When Sc2GaSi2 in P4/mbm is calculated with r2SCAN meta-GGA, the unit cell volume (10 atoms) is 173.1 Å³ and the volume per atom is 17.31 Å³.

We ran DFT (PBEsol) on K$_{2}$YBiS$_{4}$ in P2/m and found that its unit cell volume (8 atoms) is 206.7 Å³.